NaZnGa3GeTe4 (P213) was studied in r2SCAN+rVV10, where its volume of the unit cell equals 1103 Å³, its number of formula units Z equals 4 and its volume per atom equals 27.58 Å³.
SnSi3Ge4 (#6) was studied in DFT (PBE), where its unit cell volume equals 189.4 Å³ and its number of formula units Z equals 1.
Within r2SCAN+D3(BJ)-ATM, trigonal Te (P3221) is found to have a volume of the conventional unit cell (3 atoms) of 104.1 Å³.
Within DFT (PBE), V2ZrN3 (#139) is found to have a volume of the unit cell (Z = 2) of 121.6 Å³.
Within BEEF-vdW, HgCd2MgTe4 (#6) is found to have a cell volume V of 295.2 Å³ and a number of formula units Z of 1.
Within HSE06 hybrid DFT, silver diphosphide (#14) is found to have a unit cell volume of 228.4 Å³ and a number of atoms in the cell of 12.
Within PET-OMAD-S (machine-learned potential), ScTi2B6 (R-3m) is found to have a unit cell volume (hexagonal axes, Z = 3) of 238.2 Å³.
AlGa3N3Sb (#6) was studied in PET-MAD-S 1.6 (machine-learned potential), where its cell volume V (Z = 1) equals 125.2 Å³.
Mg2RbCsSb2 (#99) was studied in vdW-DF3-opt2, where its cell volume V equals 207.8 Å³, its number of formula units Z equals 1 and its volume per atom equals 34.63 Å³.
InGeSbTe4 (I-4m2) was studied in DFT (PBEsol), where its unit cell volume equals 421.1 Å³ and its number of formula units Z equals 2.
Within r2SCAN meta-GGA, Ni2CoV3Si3 (#156) is found to have a unit-cell volume (9 atoms) of 120.4 Å³.
Within DFT (PBEsol), titanium diboride (#166) is found to have a cell volume V (hexagonal axes, 18 atoms) of 165.3 Å³.
Within PET-MAD-S 1.6+D3(BJ) (machine-learned potential), C12H6N2O2S2 (#14) is found to have a unit cell volume (48 atoms) of 545.4 Å³.
RuNiBaGe2 (#22) was studied in MACE-MPA-0 (machine-learned potential), where its cell volume equals 426.7 Å³, its number of atoms in the cell equals 20 and its volume per atom equals 21.34 Å³.
Pd2VZrSi4 (#47) was studied in r2SCAN meta-GGA, where its unit cell volume (8 atoms) equals 115.8 Å³.
Within DFT (PBEsol), AuSn2 (I4/mcm) is found to have a unit cell volume of 278.4 Å³ and a number of atoms in the cell of 12.
Within r2SCAN meta-GGA, eta2-AlCu is found to have a cell volume V (20 atoms) of 273.8 Å³.
Al3GaN4 (#160) was studied in DFT (PBEsol), where its unit cell volume (hexagonal axes, 24 atoms) equals 256.9 Å³ and its volume per atom equals 10.70 Å³.
Nb2Mn4O9 (#9) was studied in r2SCAN+U, where its cell volume (Z = 4) equals 700.2 Å³.
Within PET-OMAD-S (machine-learned potential), KLaSn2O6 (P4/mmm) is found to have a conventional cell volume of 135.1 Å³ and a number of atoms in the cell of 10.
HgBaSe2 (#12) was studied in r2SCAN+rVV10, where its cell volume V equals 262.5 Å³, its number of atoms in the cell equals 8 and its volume per atom equals 32.81 Å³.
PdSr2Ge2 (#12) was studied in r2SCAN meta-GGA, where its unit cell volume equals 518.0 Å³ and its number of formula units Z equals 4.
CsRbKCrF6 (F-43m) was studied in r2SCAN meta-GGA, where its unit cell volume (Z = 4) equals 705.8 Å³.
InCuIrZr (#216) was studied in optPBE-vdW, where its volume of the unit cell equals 279.5 Å³ and its number of formula units Z equals 4.
NiCoLi2O4 (#74) was studied in PBE+U, where its cell volume equals 269.4 Å³ and its number of formula units Z equals 4.
Zn7W (#139) was studied in DFT (PBEsol), where its unit cell volume (16 atoms) equals 221.5 Å³.
Cr3Mo2C2 (#12) was studied in HSE06 hybrid DFT, where its unit cell volume equals 142.9 Å³ and its number of atoms in the cell equals 14.
MgGeIn2O5 (#156) was studied in r2SCAN+rVV10, where its volume of the unit cell (Z = 1) equals 112.6 Å³.
Within SCAN, SrCdHf2O6 (Fm-3m) is found to have a cell volume of 539.8 Å³ and a number of formula units Z of 4.
Within DFT (PBEsol), In3PAs2 (#186) is found to have a unit cell volume of 327.5 Å³, a number of atoms in the cell of 12 and a volume per atom of 27.29 Å³.
Within r2SCAN+rVV10, RbIF4 (#140) is found to have a volume of the unit cell of 487.9 Å³, a number of atoms in the cell of 24 and a volume per atom of 20.33 Å³.
Fe4Al3Si (P4/mmm) was studied in r2SCAN meta-GGA, where its cell volume V equals 94.88 Å³ and its number of atoms in the cell equals 8.